Computed values

[r2SCAN meta-GGA] tetragonal MnAu14Al in #123: net spin moment = 0.0 μB/atom
[DFT (PBEsol)] cubic HfNbN2 in #227: K_0 = 305 GPa